DFT-r2SCAN run on Ni8PtSi4B2 [I-42m] finished: avg. Im ε_inter for λ from 800 to 2500 nm = 30
DFT-r2SCAN run on F8 Rb2 Te1 [Imm2] finished: average QTAIM charge of Rb = 0.94 e, average QTAIM charge of Te = 3.78 e, average QTAIM charge of F = -0.71 e
r2SCAN+rVV10 run on MgGaAlTe2Se2 [P1] (remark: without LO-TO splitting) finished: ω_max(Γ) = 349 cm⁻¹
DFT-r2SCAN run on lithium cerium arsenide Li3CeAs2 [P-3m1] finished: distance to the convex hull = 0.0 meV atom⁻¹, cohesive energy = 3.56 eV per atom, volumetric mass density = 4.56 g/cm³
DFT-r2SCAN run on In2B3N5 [I-4m2] finished: lowest optical-branch frequency at the BZ center (negative for an imaginary mode) = 41.33 cm⁻¹
r2SCAN+U run on manganese tin fluoride MnSnF4 [P-1] finished: formation energy from the elements = -2.67 eV per atom
DFT-HSE06 run on melt-quenched amorphous aluminum-nitrogen-oxygen (42.9 at.% Al, 14.3 at.% N and 42.9 at.% O), Al-site La (remark: this method failed its lab check in oxides; a learned potential made the glass; the carrier often lies away from the defect) finished: SD of the (+1/0) level above EV over sites = 0.40 eV
DFT-r2SCAN run on NaZnPO4 (sodium zinc phosphate) [P2_1/c] finished: distance to the convex hull = 0.0 meV atom⁻¹, cohesive energy = 4.75 eV per atom, volumetric mass density = 3.19 g/cm³